First-principles data

According to PBEsol+DMFT, Ti3VS8 (No. 71) has a Sommerfeld parameter γ of 26.87 mJ/(mol K²).
At the PBEsol+DMFT level, a slab model of the (100) surface of CaFeC (about 12 Å thick (on the ordered crystal's own axes), with Y for the outermost Ca) shows a Sommerfeld parameter γ of 7.479 mJ/(mol K²).
According to PBEsol+DMFT, YMn2B2 (No. 139) has a Sommerfeld parameter γ of 31.325 mJ/(mol K²).
According to PBEsol+DMFT, TiCo4Pt (F-43m) has a Sommerfeld parameter γ of 83.40 mJ/(mol K²).
At the PBEsol+DMFT level, SrCa3Co2Ag2N2 (No. 69) shows a Sommerfeld parameter γ of 19.50 mJ/(mol K²).
According to PBEsol+DMFT, PdSiP2 (No. 46) (on the lattice of NiSiP2) has a Sommerfeld parameter γ of 2.096 mJ/(mol K²).
According to PBEsol+DMFT, CrRhPtPd (P4mm) (-1.5% biaxial strain in the (100) plane) has a Sommerfeld parameter γ of 15.492 mJ/(mol K²).
According to PBEsol+DMFT, HfVGe4 (No. 12) has a Sommerfeld parameter γ of 7.818 mJ/(mol K²).